Computed values

Y<sub>1.75</sub>Ca<sub>0.25</sub>Ru<sub>2</sub>O<sub>7</sub> (Fd-3m, no. 227), randomly mixed alloy / r2SCAN / mean nearest neighbour distances (Y–O): 2.39 Å / mean nearest neighbour distances (Ca–O): 2.47 Å
Ge<sub>0.633</sub>Sn<sub>0.367</sub> (Fd-3m, no. 227), randomly mixed alloy / r2SCAN / mean nearest neighbour distances (Ge–Ge): 2.50 Å / mean nearest neighbour distances (Ge–Sn): 2.65 Å / mean nearest neighbour distances (Sn–Sn): 2.78 Å
MoSe<sub>1.879</sub>Te<sub>0.121</sub> (R3m, no. 160), randomly mixed alloy / r2SCAN+rVV10 / mean nearest neighbour distances (Mo–Se): 2.53 Å / mean nearest neighbour distances (Mo–Te): 2.70 Å
LuV<sub>0.75</sub>Mn<sub>0.25</sub>O<sub>3</sub> (Pnma, no. 62), randomly mixed alloy / r2SCAN+U / mean nearest neighbour distances (V–O): 2.01 Å / mean nearest neighbour distances (Mn–O): 2.07 Å
Ir<sub>0.746</sub>Pt<sub>0.254</sub> (Fm-3m, no. 225), randomly mixed alloy / r2SCAN / mean nearest neighbour distances (Ir–Ir): 2.72 Å / mean nearest neighbour distances (Ir–Pt): 2.75 Å / mean nearest neighbour distances (Pt–Pt): 2.76 Å
In0.75Gd1.25O3 (Ia-3), random alloy / r2SCAN / mean nearest neighbour distances (In–O): 2.23 Å / mean nearest neighbour distances (Gd–O): 2.31 Å
Mg0.875Ag0.125Te (P63mc), random alloy / r2SCAN+rVV10 / mean nearest neighbour distances (Mg–Te): 2.79 Å / mean nearest neighbour distances (Ag–Te): 2.76 Å
YCr0.75Mn0.25O3 (Pnma), random alloy / r2SCAN+U / mean nearest neighbour distances (Cr–O): 1.99 Å / mean nearest neighbour distances (Mn–O): 2.01 Å
Hf0.5Zr0.5S3 (P21/m), random alloy / r2SCAN+rVV10 / mean nearest neighbour distances (Hf–S): 2.62 Å / mean nearest neighbour distances (Zr–S): 2.64 Å
Sr<sub>2</sub>V<sub>0.25</sub>Sn<sub>0.75</sub>O<sub>4</sub> (I4/mmm, no. 139), randomly mixed alloy / r2SCAN+U / mean nearest neighbour distances (V–O): 1.95 Å / mean nearest neighbour distances (Sn–O): 2.05 Å
Cu<sub>2</sub>CdSnSe<sub>0.417</sub>S<sub>3.583</sub> (I-42m, no. 121), randomly mixed alloy / r2SCAN / mean nearest neighbour distances (Cu–Se): 2.45 Å / mean nearest neighbour distances (Cu–S): 2.31 Å / mean nearest neighbour distances (Cd–Se): 2.63 Å / mean nearest neighbour distances (Cd–S): 2.55 Å / mean nearest neighbour distances (Sn–Se): 2.54 Å / mean nearest neighbour distances (Sn–S): 2.44 Å
Ca0.75Sr0.25V4O9 (P4/n), random alloy / r2SCAN+U / mean nearest neighbour distances (Ca–O): 2.45 Å / mean nearest neighbour distances (Sr–O): 2.54 Å
PtSe0.229S1.771 (P-3m1), random alloy / r2SCAN+rVV10 / mean nearest neighbour distances (Pt–Se): 2.49 Å / mean nearest neighbour distances (Pt–S): 2.39 Å
PbSe<sub>0.622</sub>S<sub>0.378</sub> (Fm-3m, no. 225), randomly mixed alloy / r2SCAN+rVV10 / mean nearest neighbour distances (Pb–Se): 3.06 Å / mean nearest neighbour distances (Pb–S): 3.00 Å
Co0.5Cu1.5MnSn (Fm-3m), random alloy / r2SCAN / mean nearest neighbour distances (Co–Mn): 2.64 Å / mean nearest neighbour distances (Co–Sn): 2.65 Å / mean nearest neighbour distances (Cu–Mn): 2.67 Å / mean nearest neighbour distances (Cu–Sn): 2.67 Å
Y<sub>0.5</sub>La<sub>1.5</sub>O<sub>3</sub> (Ia-3, no. 206), randomly mixed alloy / r2SCAN / mean nearest neighbour distances (Y–O): 2.32 Å / mean nearest neighbour distances (La–O): 2.44 Å